Calculations on Al4As3N (space group P-43m) with PET-OMAD-S (machine-learned potential) yield a longitudinal sound velocity v_l (polycrystalline) of 6.237 km/s, a transverse sound velocity v_t of the polycrystalline aggregate of 3.404 km/s and a θ_D^el of 423.7 K.

With DFT (PBEsol), we obtain for zinc-blende ZnSe (space group F-43m) (-1.6% biaxial strain in the (001) plane) a longitudinal sound velocity v_l (polycrystalline) of 4.450 km/s, a transverse sound velocity v_t of the polycrystalline aggregate of 2.290 km/s and a θ_D^el of 272.4 K. As measured, unstrained ZnSe (F-43m) has a longitudinal speed of sound of 4.27 km/s (298 K) and a transverse speed of sound of 2.46 km/s. As measured, unstrained ZnSe (cubic, F-43m) has a Debye temperature of 273 K (300 K).